DFT results

We ran r²SCAN on Pd3In5 (R-3m) and found that its unit cell volume (hexagonal axes, Z = 3) is 497.3 Å³ and its volume per atom is 20.72 Å³.